When Sr2MnSO6 (space group Fm-3m) is calculated with EV93 (remark: not the ground state), the magnetic moment is 5.0 μB per formula unit.

When HfWO4 (space group C2/m) is calculated with r²SCAN+rVV10, the magnetic moment is 0.00 μB per formula unit.

We ran r²SCAN+rVV10 on ScCr5Te9 (space group P6322) and found that its magnetic moment is 15.04 μB per formula unit.

We ran DFT (r2SCAN) on Np₃PN₆ (space group No. 36) and found that its magnetic moment is 8.0 μB per formula unit.

When Rb3Cl2 (space group R-3m) is calculated with rev-vdW-DF2, the magnetic moment is 0.00 μB per formula unit.

We ran DFT (r2SCAN) on Na₃Pd₂Hg₃ (space group No. 122) and found that its magnetic moment is 0.00 μB per formula unit.

When Ba₂CrTeO₆ (space group No. 225) is calculated with DFT (LDA) (remark: another spin order may be lower), the magnetic moment is 3.52 μB per formula unit.

We ran r²SCAN+rVV10 on KSn4Se8 (space group R-3m) and found that its magnetic moment is 0.00 μB per formula unit.

We ran TM on CrRh₅ (space group No. 65) and found that its magnetic moment is 0.84 μB per formula unit.

When Rh₃Nb₄O₁₄ (space group No. 136) is calculated with DFT (r2SCAN), the magnetic moment is 0.00 μB per formula unit.

When HgCd₄ZnTe₂Se₄ (space group No. 1) is calculated with r²SCAN+rVV10, the magnetic moment is 0.00 μB per formula unit.

We ran r²SCAN+U+rVV10 on LiSrMnBr₆ (space group No. 149) and found that its magnetic moment is 4.00 μB per formula unit.

When Na₂Mo₂O₇ (space group No. 162) is calculated with DFT-PBE, the magnetic moment is 0.00 μB per formula unit.

When Ni₅Sb (space group No. 12) is calculated with DFT-PBEsol, the magnetic moment is 0.00 μB per formula unit.

When KAl₇Si₂F₃₀ (space group No. 148) is calculated with DFT (r2SCAN), the magnetic moment is 0.00 μB per formula unit.

We ran DFT (r2SCAN) on RbHg3Te (space group P-6m2) and found that its magnetic moment is 0.00 μB per formula unit.